Simulation summary

Compound & Symmetry & Case & Functional & Result \\
\hline
GaBe2CuS4 & I-42m, no. 121 & p-type carriers & r2SCAN with spin–orbit coupling & max. power factor/τ (Seebeck magnitude ≥ 100 μV/K, T = 300 K) 19 ×10¹⁰ W/(m K² s) \\
CuTlKCl3 & Cmcm, no. 63 & - & r2SCAN+rVV10 & V_zz at the K nucleus 0.81 ×10²¹ V/m²; asymmetry parameter η of the K EFG tensor 0.38; magnitude of the K quadrupole coupling constant 1.18 MHz; max. NQR freq. (K) 0.604 MHz; V_zz at the Tl nucleus -3.15 ×10²¹ V/m²; asymmetry parameter η of the Tl EFG tensor 0.50 \\